We ran r2SCAN meta-GGA on CaV₄O₁₀ [Pmm2] (spins alternating (100) planes) and found that its density of electronic states g(E) within roughly 0.4 eV on either side of the Fermi level is 0.191 states/eV per atom, its DOS spin polarization near E_F is 18.00 %, its maximum site-projected spin moment is 0.797 Bohr magnetons and its total energy referenced to the ferromagnetically initialised calculation is 3.09 meV per V atom.
When HfCr₆P₄ [P-6m2] is calculated with vdW-DF3-opt1, the density of electronic states g(E) within roughly 0.4 eV on either side of the Fermi level is 1.060 states/eV per atom.